First-principles data

formula; space group; case; method; remark; result
K₂SrBe₂Cl₈; R-3m, rhombohedral; -; r2SCAN; -; "mean Bader basin volume V_Bader of K 21.1 Å3; mean Bader basin volume V_Bader of Sr 20.9 Å3; mean Bader basin volume V_Bader of Be 1.8 Å3; mean Bader basin volume V_Bader of Cl 31.5 Å3"
FeCo₃B₄; Pm, monoclinic; -; r2SCAN; -; heat of formation -0.26 eV/atom
Gd3GaO; Pm-3m; (111) surface; r2SCAN; -; electron work function 3.51 eV
Tl₂MnFeCl₆; C2/m, monoclinic; -; r2SCAN+U+rVV10; -; net magnetization 0.10 μB per atom
PbY₂O₂; I4/mmm, tetragonal; -; r2SCAN; -; volume per atom 20.6 Å3/atom
Rh8Zn; I4/mmm; -; r2SCAN; -; "magnetic Curie temperature 178 K; magnetic ordering temperature in the mean-field approximation 261 K; Weiss constant θ 257 K; bandwidth of the spin-wave dispersion 522 meV"
I4/mmm NbPd3(001) on C2/m Gd3BiO3(100); -; -; r2SCAN+rVV10; this method failed a lab check: work of separation; W_sep 2.42 J m⁻²
VO₂; P4/ncc, tetragonal; at T = 600 K; r2SCAN+U; -; "phonon thermal conductivity 4.4 W/(m K); monoisotopic lattice thermal conductivity 4.4 W/(m K); lattice thermal conductivity at a grain size of 100 nm 3.4 W/(m K); lattice thermal diffusivity αL 1.3 mm²/s; constant-volume volumetric heat capacity ρc_v 3.31 MJ/(m³ K); mode-heat-capacity-weighted average anharmonic linewidth as a percentage of frequency 3.2"
Y2ScAuN; P4/mmm; -; r2SCAN; -; "principal component of the electric field gradient at the nitrogen site -1.62 ×10²¹ V/m²; (Vxx − Vyy)/Vzz at the N site 0.00; absolute value of the nuclear quadrupole coupling constant of nitrogen 0.799 MHz; N NQR frequency ν_NQR (highest line) 0.599 MHz"
TlCd4O5; R-3m; -; r2SCAN; -; net magnetization 0.00 μB per atom
ZrTiRh; P4/nmm, tetragonal; -; r2SCAN; -; "real part of the dielectric function at 633 nm -2.7; absorptive part ε2 of the complex permittivity for 633 nm light 33"
FePtO₄; I4₁md, tetragonal; -; HSE06; -; calculated band gap in one spin channel 2.83 eV
Sc₈PtIn₃; P6₃mc, hexagonal; -; r2SCAN; -; "partial DOS of Sc 3d states at EF per eV and Sc atom 0.53; partial DOS of Pt 5d states at EF per eV and Pt atom 0.070; partial DOS of In 5s states at EF per eV and In atom 0.005; partial DOS of In 5p states at EF per eV and In atom 0.13"
SrRuTeO6; P312; at 10 GPa; PBEsol; -; lowest Γ-point phonon frequency excluding acoustic modes (imaginary reported as negative) 121.2 cm-1
C₆H₆In₂F₂Se₄; P-1, triclinic; under 1 GPa; rVV10; doubtful; hole effective mass mh* harmonically averaged over directions 2.321 m₀
Y₂MgCBi; P4/mmm, tetragonal; -; r2SCAN; -; "Mg–C nearest-neighbor distance 2.20 Å; Y–C nearest-neighbor distance 2.49 Å; Y–Bi nearest-neighbor distance 3.33 Å"